Simulation summary

compound	symmetry	case	theory	remark	linear specific heat coefficient γ [mJ/(mol K²)]
NbWS3Se	P3m1	-	PBEsol+DMFT	-	7.794
Y₂CuO₄	I4/mmm	cell parameters taken from Ce₂CuO₄	PBEsol+DMFT	-	4.123
ordered AlW₀.₅Mo₀.₅	P4mm	-	PBEsol+DMFT	-	2.090
CoNi3Al3	Imm2	-	PBEsol+DMFT	-	27.125
Ag₂CoAl₃	P4/mmm	cell parameters taken from Ir₂CoAl₃	PBEsol+DMFT	-	7.392
Mo₂CrNiN	P4/mmm	cell parameters taken from Mo₂CrPtN	PBEsol+DMFT	-	20.865
SrRh2Zn2	I4/mmm	(100) surface, 6.4 Å film	PBEsol+DMFT	-	8.900
Ti₃RhZn₂ (1 1 0)	P4mm	6.6 Å slab	PBEsol+DMFT	-	31.890
Hf2CoN	Cmcm	-1.6% uniaxial strain along [010]	PBEsol+DMFT	-	7.868
BaRh₂GeAs	I4mm	+3% isotropic strain within the (001) plane	PBEsol+DMFT	-	8.460
HfNbC₂	R3̄m	-	PBEsol+DMFT	-	3.192
LaCoSi₂	Cmcm	-	PBEsol+DMFT	-	12.796
ScNi3B2	P6/mmm	-	PBEsol+DMFT	-	11.472
Heusler NbCo₂Al	-	-	PBEsol+DMFT	-	27.020
Ti6CN5	R32	-	PBEsol+DMFT	-	41.72
ScIrCoIn (1 1 0)	F4̄3m	4.4 Å slab	PBEsol+DMFT	-	29.492
FeTi2Si2	P4/mbm	-	PBEsol+DMFT	-	24.265
Nb₃Mn₅Co₃Zn	P3m1	-1.5% axial strain in the [0001] direction	PBEsol+DMFT	-	46.94
TaAlCo4Mo2	P-4m2	-	PBEsol+DMFT	-	2.392
TiZrVTe6	Cm	-	PBEsol+DMFT	-	52.119
MgTaRh2	Fm-3m	-	PBEsol+DMFT	-	7.620
Co₂Cu₃Al₃	Pmmm	-	PBEsol+DMFT	-	17.984
D022 VPd3	I4/mmm	(100) surface, 7.6 Å film	PBEsol+DMFT	not the ground state	29.544
SrNiGeN (1 0 0)	P4/nmm	5.6 Å slab	PBEsol+DMFT	-	6.388